{"formula": "HfTaNi4Si4", "sg": "Cmmm, no. 65", "case": "at 15 GPa", "xc": "DFT (PBEsol)", "lowest zone-centre optic mode frequency (negative when imaginary) [cm⁻¹]": 102.0}
{"formula": "Pb2PtPuO6", "sg": "C2/m", "xc": "DFT (r2SCAN)", "formation energy relative to the convex hull [meV/atom]": 101, "cohesion energy [eV atom⁻¹]": 4.85, "mass per unit volume [g/cm^3]": 10.49, "ΔH_f (incl. SOC) [eV atom⁻¹]": -1.674}
{"formula": "B2 VRu", "case": "at 300 K", "xc": "DFT (r2SCAN)", "median phonon mean free path for heat conduction [nm]": 11, "v_median of heat-carrying phonons [km/s]": 2.4, "median phonon lifetime (heat-carrying modes) [ps]": 4.8}
{"formula": "Sc7Hf", "sg": "Immm, no. 71", "xc": "DFT (r2SCAN)", "closest Sc–Sc contact distance [Å]": 2.95, "closest Hf–Hf contact distance [Å]": 3.18}
{"formula": "Fd-3m C(110) on F-43m TiPtGe(110)", "xc": "r2SCAN+rVV10", "smallest cross-interface atomic separation [Å]": 2.00}
{"formula": "Co3Si", "sg": "Cmcm, no. 63", "xc": "DFT (r2SCAN)", "saturation magnetic polarisation J_s [T]": 0.95, "spin polarisation P(E_F) [%]": -3}
{"formula": "hexagonal holmium trihydroxide(11-20) surface", "case": "2 H termination above O and O, from the bulk band edges", "xc": "DFT (r2SCAN)", "remark": "4f levels left out", "surface IP [eV]": 5.75}
{"formula": "AgPtAuO2", "sg": "P-3m1", "xc": "DFT (r2SCAN)", "atomic volume [Å³/atom]": 15.1}
{"formula": "TaPd9In2", "sg": "P4/mmm, no. 123", "xc": "DFT (r2SCAN)", "plasma energy [eV]": 3.16, "rms Fermi velocity ⟨v_F²⟩^(1/2) [×10⁵ m/s]": 5.00, "ρ_0λ product [×10⁻¹⁶ Ω m²]": 27.1, "smallest principal plasma frequency [eV]": 2.32, "maximum plasma frequency [eV]": 3.50, "product of bulk resistivity and mean free path (ρ_0λ) along the optimal axis [×10⁻¹⁶ Ω m²]": 22.6}
{"formula": "Na2RuCl6", "sg": "P2_1/c, no. 14", "xc": "DFT (r2SCAN)", "atomic volume [Å³/atom]": 23.5}
{"formula": "Pb4SSe3", "sg": "R-3m", "case": "on the lattice of Ba4SSe3", "xc": "DFT (r2SCAN)", "average nearest-neighbor distance ⟨d_NN⟩ [Å]": 3.285, "mean Pb-site bond distance (CN = 6) [Å]": 3.295}
{"formula": "glassy aluminum-magnesium-oxygen (28.6 at.% Al, 14.3 at.% Mg and 57.1 at.% O)", "case": "Nb dopant on an Al site, mean over sites", "xc": "hybrid DFT (HSE06)", "remark": "this method missed its lab check; a learned potential made the glass", "vertical transition level (+2 → +1) relative to the valence band maximum [eV]": 4.50, "energy separation from the vertical +2 → +1 level up to the conduction band edge [eV]": 0.67, "vertical transition level (+1 → +2) relative to the valence band maximum [eV]": 1.56, "energy separation from the vertical +1 → +2 level up to the conduction band edge [eV]": 3.61, "vertical transition level (0 → +1) relative to the valence band maximum [eV]": 2.30, "energy separation from the vertical 0 → +1 level up to the conduction band edge [eV]": 2.87}